Simulation summary

| compound | symmetry | system | theory | remark | result |
|---|---|---|---|---|---|
| orthorhombic B4NP2As | #25 | - | DFT-PBEsol | - | shear modulus (VRH average) 145.7 GPa; Hill Young's modulus EH 345.9 GPa; ν_VRH 0.187; Vickers hardness (empirical model) 22.00 GPa; polycrystalline P-wave velocity 9.938 km s⁻¹ |
| SnGe9Si2 | P-4m2 | - | GFN1-xTB (tight binding) | - | shear modulus (VRH average) 31.27 GPa; Hill Young's modulus EH 81.48 GPa; C11 111.8 GPa; C12 43.12 GPa; C13 52.87 GPa; C33 98.93 GPa |
| trigonal Sr4Ag4AsPBi2 | #156 | SL with (m, n) = (1, 1) | PET-MAD-S 1.6 (machine-learned potential) | - | shear modulus (VRH average) 27.46 GPa; Hill Young's modulus EH 68.33 GPa; C11 103.7 GPa; C12 44.56 GPa; C13 19.17 GPa; C33 56.10 GPa |
| orthorhombic MoNiAl | #74 | - | PET-OMat-S (machine-learned potential) | - | shear modulus (VRH average) 130.3 GPa; Hill Young's modulus EH 322.4 GPa; ν_VRH 0.237; polycrystalline P-wave velocity 7.034 km s⁻¹; vt (polycrystal) 4.132 km s⁻¹; Debye temperature derived from elastic moduli 577.5 K |
| Sr2LiAl7 | P-4m2 | - | DFT-PBEsol | - | shear modulus (VRH average) 34.90 GPa; Hill Young's modulus EH 85.48 GPa; C11 86.56 GPa; C12 30.96 GPa; C13 31.78 GPa; C33 105.5 GPa |
| orthorhombic NiCoRuSi2 | #51 | - | MACE-MPA-0 (machine-learned potential) | - | shear modulus (VRH average) 77.19 GPa; Hill Young's modulus EH 206.9 GPa; maximum phonon frequency at Γ (simulation cell) 355.0 cm^-1; ν_VRH 0.340; polycrystalline P-wave velocity 6.630 km s⁻¹; vt (polycrystal) 3.263 km s⁻¹ |
| monoclinic Mn2GeCl6 | #12 | - | rVV10 | - | shear modulus (VRH average) 11.13 GPa; Hill Young's modulus EH 28.98 GPa; max. atomic spin moment ms 4.486 μ_B; ν_VRH 0.302 |
| cubic Ta2MoFe | #225 | - | MACE-MPA-0 (machine-learned potential) | - | shear modulus (VRH average) 97.89 GPa; Hill Young's modulus EH 261.7 GPa; C11 447.2 GPa; C12 176.6 GPa; C44 78.64 GPa; ν_VRH 0.337 |
| hexagonal ZrNiGa | #194 | - | PET-OMat-S (machine-learned potential) | - | shear modulus (VRH average) 42.59 GPa; Hill Young's modulus EH 114.8 GPa; C11 215.4 GPa; C12 111.8 GPa; C13 106.1 GPa; C33 120.4 GPa |
| In2SnSi3O11 | P1 | - | MACE-MPA-0+D3(BJ) (machine-learned potential) | - | shear modulus (VRH average) 36.58 GPa; Hill Young's modulus EH 94.94 GPa; ν_VRH 0.298 |
| rhombohedral Fe2Co2Pd3 | #160 | - | MACE-MPA-0 (machine-learned potential) | - | shear modulus (VRH average) 60.48 GPa; Hill Young's modulus EH 160.1 GPa; C11 241.0 GPa; C12 103.5 GPa; C13 97.17 GPa; C33 286.4 GPa |
| hexagonal TlCuSe | #194 | - | BEEF-vdW | doubtful: differences from other cells or methods may come from unequal k-meshes, smearings or other settings | shear modulus (VRH average) 17.19 GPa; Hill Young's modulus EH 44.69 GPa; C11 80.07 GPa; C12 39.74 GPa; C13 20.09 GPa; C33 41.84 GPa |